Within r2SCAN, rhombohedral Al4Ga7As11 [R3m] is found to have a unit cell volume (hexagonal axes, Z = 3) of 1505 Å³ and a volume per atom of 22.80 Å³.
Within PBEsol, rhombohedral Pd4Ni3Co [R-3m] is found to have a unit cell volume (hexagonal axes, Z = 3) of 305.4 Å³.
Within PBEsol, monoclinic GaCu3Ca2 [Cm] is found to have a unit cell volume of 220.4 Å³ and a number of formula units Z of 2.
cubic SnS2O8 [Pa-3] was studied in HSE06, where its unit cell volume (Z = 4) equals 521.0 Å³.